KAg2PS4 in I-42m by PBEsol → heat of formation -0.49 eV per atom
NaTaOCl4 in C2/m, sheet, 2 layers by r²SCAN+D3(BJ) (remark: doubtful: the cells may differ in a second way, such as a distortion that only some of them made, so their differences needn't come from the stated change) → cleaving energy 0.11 J m⁻²
ludwigite-type Ni2FeO2(BO3) by r²SCAN+U shifted to the HSE06 gap → refractive index along the a axis at 589 nm 2.16, b-axis refractive index at 589 nm 2.06, refractive index along the c axis at 589 nm 2.18
orthorhombic AgTaS3 in Pnma by r2SCAN → energy separation ΔE to the next valence band 0.00 eV
GaH2P3O10·2H2O in P2/c by r²SCAN+rVV10 shifted to the HSE06 gap → long-wavelength index of refraction 1.55, high-frequency relative permittivity 2.40, refractive index at 589 nm 1.56, long-wavelength birefringence 0.035, refractive-index anisotropy at 589 nm 0.036, reciprocal dispersive power 87
tetragonal La4CuIn3 in P4/mmm by r2SCAN → magnetic polarization J 0.010 T, Fermi-level spin polarization 12 %
tetragonal Nb2Ru3In in P4/mmm by r2SCAN → mean density of states in a window of roughly ±0.2 eV centred on EF 0.826 states/eV per atom, Drude ħω_p (rms average over x, y and z) 3.306 eV, Drude plasma frequency for light polarized in the basal plane 3.978 eV, c-axis Drude plasma frequency 1.067 eV, directionally averaged resistivity–mean free path product 14.52 10⁻¹⁶ Ω m², (ρλ)_ab 10.18 10⁻¹⁶ Ω m²
tetragonal actinium oxychloride in P4/nmm, T/K = 300 by r2SCAN → 100 × F_cubic/F_harmonic at classical thermal displacements 14, percent 4-phonon contribution to τ⁻¹ of heat-carrying phonons 9, coherence contribution to lattice thermal conductivity in percent 2
Mg3GaSn2 in C2/c by r2SCAN → hyperbolic bandwidth 0.00 eV, ⟨ε2^inter⟩ (800–2500 nm) 55
F-43m BN(100) on Pbca PdS2(001) by r²SCAN+rVV10 → work of separation 1.00 J m⁻², smallest cross-interface atomic separation 1.84 angstrom, interface dipole (ID) -0.30 eV
tetragonal Ba2SnTiO6 in P4/mmm, initial symmetry P4/mmm by LDA → atomic volume 13.0 Å^3/atom
gallium antimonide/zinc telluride heterojunction on GaSb(110) by HSE06+SOC (remark: this method failed a lab check: barrier for electrons) → conduction band offset of ZnTe with respect to GaSb 0.578 eV [expt.: the interface of GaSb with ZnTe: conduction band offset = 1.25 eV (in size, crystalline ZnTe on GaSb(110), photoemission)]